DFT results

We ran r2SCAN on MnB4 [No. 58] (remark: other calculations of this phase find no net moment) and found that its total moment μ_tot is 0.70 μB per formula unit.
When Ba2GaSn [P21/m] is calculated with r2SCAN, the total moment μ_tot is 0.00 μB per formula unit.